DFT results

- AgTe₂S₄ [C2/m]: r²SCAN+rVV10 interband onset 0.37 eV, sunlight absorbed by an opaque piece 57 %, daylight through a 10 nm film 28 %, width of hyperbolic range 0.00 eV, mean interband ε2 from 800 to 2500 nm 5.2
- Ba₂Sn₂S₅ [C2/m]: r²SCAN+rVV10 interband onset 0.78 eV, sunlight absorbed by an opaque piece 65 %, width of hyperbolic range 0.54 eV, mean interband ε2 from 800 to 2500 nm 6.6
- CuTaS₂ [P6₃mc]: DFT (r2SCAN) interband onset 1.18 eV, sunlight absorbed by an opaque piece 59 %, daylight through a 10 nm film 30 %, width of hyperbolic range 0.00 eV, mean interband ε2 from 800 to 2500 nm 1.5
- ordered BaSb₀.₅As₀.₅ [Cm]: r²SCAN+rVV10 interband onset 0.50 eV, sunlight absorbed by an opaque piece 67 %, daylight through a 10 nm film 45 %, width of hyperbolic range 0.00 eV, mean interband ε2 from 800 to 2500 nm 3.7